First-principles data

r²SCAN with HSE06 band edges predicts that N on O's site in smithsonite (ZnCO3) (R-3c) has an unpaired electron number in the q = +1 state of 0.00, an unpaired electron number in the q = 0 state of 1 and an unpaired electron number in the q = -1 state of 0.00.
r2SCAN gives TbPtSi (Pnma, #62) a modulus of rigidity of 67.2 GPa, a Young's modulus of 174 GPa, a ν of 0.29, a calculated density of 11.3 g/cc, a bulk modulus B of 137 GPa and a universal anisotropy of 0.27.
r²SCAN+rVV10 predicts that Li2CaB3(010) surface (Cmcm, #63) has a specific surface energy of 0.91 J/m^2.
r2SCAN predicts that ScNi4Au (F-43m, #216) has a bulk modulus B of 176 GPa.
r²SCAN+rVV10 predicts that LaAsTe (Pnma, #62) has a La-projected mean phonon frequency of 114 1/cm, an As-projected mean phonon frequency of 138 1/cm and a Te-projected mean phonon frequency of 103 1/cm.
MS-B86bl gives WRuCoIr (Pmmm, #47) an electronic DOS in a window of about ±0.2 eV centered on the Fermi energy of 0.427 states/eV per atom and a mean magnitude of the group velocity on the Fermi surface of 5.193 10⁵ m/s.
r2SCAN gives LaScGeO5 (C2/c, #15) a calculated density of 5.17 g/cc.
rigid-ion Morse (force field) predicts that SrMg2Ti2O7 (Imm2, #44) (ε_[100] = -1%, uniaxial) (remark: doubtful) has a volume per atom of 11.2 Å³/atom.
r²SCAN+U gives RaSrBiFeO6 (F-43m) a convex hull distance ΔE_hull of 29 meV atom⁻¹, a calculated density of 7.98 g/cc and a formation energy with SOC of -2.060 eV/atom.
r²SCAN+rVV10 predicts that P-6m2 WN(10-10) deposited on F-43m BeSe(110) has a minimum distance across the interface d_min of 3.29 angstrom and an interface dipole of 0.178 eV.
r²SCAN+rVV10 gives P6_3/mmc Zn(0001) deposited on P2_1/m ZrSe3(001) (remark: this method failed a lab check: work of separation) a work of separation of 0.66 J/m^2.
r2SCAN gives PuOs2Si2 (I4/mmm, #139) an imaginary part of the dielectric constant due to interband transitions at 0.5 eV of 24, an imaginary part of the dielectric constant due to interband transitions at 0.75 eV of 33, an imaginary part of the dielectric constant due to interband transitions at 1 eV of 35, an imaginary part of the dielectric constant due to interband transitions at 1.25 eV of 33, an imaginary part of the dielectric constant due to interband transitions at 1.5 eV of 24 and an imaginary part of the dielectric constant due to interband transitions at 2 eV of 14.
r2SCAN predicts that SrLaZn4 (Pmmm, #47) has an unscreened intraband plasma energy of 4.25 eV, a minimum principal-axis bare plasma energy ħω_p,min of 3.91 eV, a lowest-energy plasmon of 11.40 eV, a quasi-static Q_LSPR (−ε_1/ε_2) at 633 nm of 1.0, a fraction of incident sunlight absorbed by an opaque specimen of 31 % and a T_lum (film thickness 10 nm) of 41 %.
r²SCAN shifted to the HSE06 gap gives Sr3SeF3 (R-3, #148) a calculated onset–gap separation (E_onset − E_gap) of 0.27 eV, an E_onset (direct absorption, α = 10/μm) of 1.60 eV and a photovoltaic efficiency limit of a 0.5 μm film from direct optical transitions of 24.1 %.
r²SCAN+rVV10 with HSE06 band edges predicts that a K substitutional on Ba in BaTeS3 (Pnma, #62) (under the most favorable growth conditions for the defect) has a formation energy at the VBM for charge state -1 of 1.16 eV.
TASK predicts that ZnCAs2 (R-3m) has a calculated bandgap energy of 0.00 eV.
r²SCAN+D4 gives HgZn7Se8 (P3m1) (remark: doubtful: it includes the strain energy of another functional's geometry) a ΔH_f of -0.75 eV/atom.
r2SCAN predicts that BaAu4In4 (P4_2/nmc, #137) has an unscreened plasma frequency of 4.63 eV, a square root of the mean-square Fermi velocity of 6.98 ×10⁵ m/s, a ρ_0λ product of 17.5 ×10⁻¹⁶ Ω m², a smallest principal plasma frequency of 4.07 eV, a maximum plasma energy ħω_p of 4.89 eV and a resistivity scaling figure of merit ρλ for the best axis of 15.8 ×10⁻¹⁶ Ω m².
r²SCAN+rVV10 gives a-Si0.8Al0.12Ca0.08Ox (remark: a learned potential made the glass; this method failed its lab check; its conductivities tend to be low) an Allen-Feldman thermal conductivity at room temperature of 0.937 W/(m·K) and a D_th at room temperature of 0.540 mm²/s.
the study of a defect (r²SCAN+rVV10, along one configuration coordinate) predicts that a S substitutional on Cl in HfW3Cl10 (C2/m, #12) has an acceptor emission bandwidth at RT of 0.36 eV and a Huang–Rhys parameter S of the defect center of 12.8.
r²SCAN shifted to the HSE06 gap predicts that RaLuF5 (C2/c, #15) has a zero-frequency electronic refractive index of 1.57, a high-frequency relative permittivity of 2.45, a RI at 589 nm of 1.57, a long-wavelength Δn of 0.013, a double refraction for 589 nm light of 0.013 and a V-number of 100.
r2SCAN predicts that AlB2-type ThSi2 has an electronic DOS at the Fermi energy of 0.43 per eV per atom.
r2SCAN predicts that Cs2RbSmF6 (P2_1/c, #14) has a m_h* along b of 13 m0, a hole effective mass along the a axis of 14 m0 and an out-of-plane hole effective mass (⊥ ab) of 18 m0.
r²SCAN with HSE06 band edges predicts that the YSe/SiGe(110) contact (remark: this method failed its lab check) has an electron Schottky barrier of 0.81 eV and a hole Schottky barrier of 0.22 eV.
r2SCAN gives TiCo6Ge6 (P6/mmm, #191) (ε_[11-20] = -3%, uniaxial) an a-axis length of 4.973 angstrom, a cell length c of 7.658 angstrom, a calculated density of 8.635 g/cc, a mean nearest-neighbour (NN) spacing of 2.412 angstrom, a minimum distance from Ti to its nearest neighbors of 2.551 angstrom and a distance from Ti to its farthest first-shell neighbor of 3.136 angstrom.
r2SCAN predicts that Nb4Au2CN (P-3m1, #164) has a color coordinate L* of 78, a CIELAB a* of 2, a color parameter b* of -2 and a chroma C* of 2.
r²SCAN+rVV10 predicts that CaCdSnCl6 (P-31c, #163) has a Cd–Cl nearest-neighbor distance of 2.63 angstrom, a Ca–Cl nearest-neighbor distance of 2.72 angstrom and a Sn–Cl nearest-neighbor distance of 2.84 angstrom.
r²SCAN shifted to the HSE06 gap gives Sb3O4F (P2_1/c, #14) a RI at 589 nm (along b) of 2.06, a n(589 nm) nearly ⊥ ab of 2.11 and a principal refractive index at 589 nm (10° from a) of 2.12.
HSE06+SOC predicts that Sn3GeTe4 (R3m, #160) has a σ/τ at zero doping and T = 300 K of 0.025 ×10¹⁸ per Ω m s, a σ/τ at zero doping and T = 600 K of 0.39 ×10¹⁸ per Ω m s and a σ/τ at zero doping and T = 900 K of 1.6 ×10¹⁸ per Ω m s.
r2SCAN gives GaTaO4 (C2/m, #12) a Ta NQCC (absolute value) of 549 MHz and a highest zero-field quadrupole resonance frequency of the Ta nuclei of 107 MHz.
r2SCAN gives Mo2AlSi3 (P1, #1) a Bader volume averaged over Mo sites of 16.5 Å³, a Bader volume averaged over Al sites of 6.0 Å³ and a Bader volume averaged over Si sites of 14.4 Å³.
r²SCAN+rVV10 with HSE06 band edges gives an Al substitutional on Ge in orthorhombic GeS (Pnma, #62) (under the most favorable growth conditions for the defect) a formation energy at the VBM for charge state +1 of 0.95 eV, a formation energy at the VBM for charge state 0 of 1.74 eV and a formation energy at the VBM for charge state -1 of 2.69 eV.